Q: What does PBEsol give for NiCo2TiSi2 (Pmn2_1, #31)?
A: The volume of the conventional unit cell is 141.4 Å³, the number of atoms in the cell is 12 and the volume per atom is 11.79 Å³.

Task: estimate the r2SCAN result for Cd2SiAs4 (I-4, #82).
Answer: volume of the conventional unit cell 338.7 Å³ and number of atoms in the cell 14

Task: estimate the PBE result for Al2PAs (R3m, #160).
Answer: volume of the conventional unit cell (hexagonal axes) 266.6 Å³ and number of formula units Z 3

Q: What does SevenNet-0 (machine-learned potential) give for GaIn4PAs4 (Imm2, #44)?
A: The volume of the conventional unit cell is 552.7 Å³, the number of formula units Z is 2 and the volume per atom is 27.64 Å³.

Q: What does r2SCAN+rVV10 give for BiK2Rb4Sb (P-6m2, #187)?
A: The volume of the conventional unit cell (Z = 1) is 373.5 Å³.

Task: estimate the LDA result for ZnHgMgS3 (P3m1, #156).
Answer: volume of the conventional unit cell 129.4 Å³, number of atoms in the cell 6 and volume per atom 21.57 Å³

Q: What does HSE06 give for CdTi2 (I4/mmm, #139)?
A: The volume of the conventional unit cell is 109.4 Å³ and the number of formula units Z is 2.

Q: What does HSE06 give for GaCaSr2N3 (P4/mmm, #123)?
A: The volume of the conventional unit cell is 129.5 Å³ and the number of atoms in the cell is 7.

Q: What does r2SCAN give for RuZnAs (P-62m, #189)?
A: The volume of the conventional unit cell (9 atoms) is 133.8 Å³.

Q: What does vdW-DF-cx give for Hf2Br6Cl (P-1)?
A: The volume of the conventional unit cell (18 atoms) is 544.3 Å³.

Q: What does PBEsol give for GaRhIrSc3 (I4/mmm, #139)?
A: The volume of the conventional unit cell (24 atoms) is 405.4 Å³.

Task: estimate the r2SCAN+U result for V4Y3GdO16 (C222, #21).
Answer: volume of the conventional unit cell 644.6 Å³, number of atoms in the cell 48 and volume per atom 13.43 Å³

Task: estimate the r2SCAN result for CdNa2SiO4 (I-42m, #121).
Answer: volume of the conventional unit cell 216.6 Å³, number of atoms in the cell 16 and volume per atom 13.54 Å³

Task: estimate the r2SCAN+rVV10 result for ZnGeO3 (zinc metagermanate) (Pbam, #55).
Answer: volume of the conventional unit cell 217.8 Å³ and number of formula units Z 4

Q: What does r2SCAN give for Cd4KP3 (P4/mmm, #123)?
A: The volume of the conventional unit cell is 199.8 Å³, the number of atoms in the cell is 8 and the volume per atom is 24.97 Å³.

Task: estimate the r2SCAN+U result for MoLi2NaF6 (R3, #146).
Answer: volume of the conventional unit cell (hexagonal axes, 30 atoms) 350.4 Å³